Calculated properties

DFT-HSE06 predicts that Cu2U3Se7 (space group P6_3) has a computed E_g of 0.92 eV.